DFT results

* PuH₂Cl (R-3m): r2SCAN+rVV10 mean atomic volume 15.3 Å³/atom
* thortveitite-type magnesium pyroarsenate, p-type carriers: r2SCAN with spin–orbit coupling Seebeck coefficient α for a doping density of 1e+18/cm³ at 300 K 662 uV/K, Seebeck coefficient α for a doping density of 1e+19/cm³ at 300 K 464 uV/K, Seebeck coefficient α for a doping density of 1e+20/cm³ at 300 K 276 uV/K, Seebeck coefficient α for a doping density of 1e+21/cm³ at 300 K 123 uV/K
* alpha′-V₂NaO₅, element: Na: r2SCAN+U avg. E_bind of Na in the lattice 3.38 eV atom⁻¹, V_avg for 100% Na extraction 3.38 V, (V_filled − V_empty)/V_empty for Na insertion 8.8 %, energy of the fully Na-extracted structure relative to competing phases 8 meV per atom, average deinsertion voltage V_av (100% of Na removed) 3.38 V
* LiCsCN₂ (P2/c), N vacancy defect (Vac_N): r2SCAN with HSE06 band edges zero-phonon transition energy for hole capture by the q = 0 defect 3.21 eV, Franck–Condon shift for hole capture at charge 0 1.06 eV, average phonon energy ⟨ħω⟩ for hole trapping at a defect of charge 0 56 meV, classical barrier height E_b for nonradiative h⁺ capture at q = 0 1.08 eV, PL peak position for radiative hole capture by the 0 charge state 2.14 eV, FWHM at 300 K of the luminescence from hole capture by a centre of charge 0 0.64 eV
* Pt₃NbY₂Ge₄ (P-4m2): r²SCAN Y 4d orbital occupancy per atom 2.0, occupied Y 4d band center relative to the Fermi level -2.86 eV, Nb 4d orbital occupancy per atom 4.3, occupied Nb 4d band center relative to the Fermi level -2.34 eV, Pt 5d orbital occupancy per atom 8.9, occupied Pt 5d band center relative to the Fermi level -4.20 eV
* ordered Sn₀.₅Ge₀.₅F₃ (C2/c): r²SCAN Ge 4p orbital occupancy per atom 0.7, centre of gravity of the occupied Ge 4p states with respect to the top of the valence band -5.46 eV, F 2p orbital occupancy per atom 5.6, centre of gravity of the occupied F 2p states with respect to the top of the valence band -3.52 eV
* Ir₃Fe (Pm-3m): r²SCAN B_0 307 GPa
* BiAu₄Pd₃ (I4/mmm): r²SCAN formation enthalpy -0.08 eV atom⁻¹
* SnSrK₂S₄ (I-42m), -1.5% biaxial strain in the (001) plane: r2SCAN+D3(BJ) mean atomic volume 25.6 Å³/atom
* C2/c GdNbO4(010) on P63/mmc BN(0001): r2SCAN+rVV10 with HSE06 band edges (remark: 4f levels left out) ΔE_v (GdNbO₄ relative to BN) -1.61 eV, ΔE_c (GdNbO₄ relative to BN) -1.94 eV
* Fe₅NaO₈ (Cm): r2SCAN+U B_0 164 GPa
* cubic yttrium oxide (Ia-3), Ca–vacancy defect pair (Ca_Y–Vac_O): HSE06 trap level E_t − E_v (+/0) 3.48 eV, trap depth E_c − E_t (+/0) 2.18 eV, trap level E_t − E_v (0/-) 4.62 eV, trap depth E_c − E_t (0/-) 1.04 eV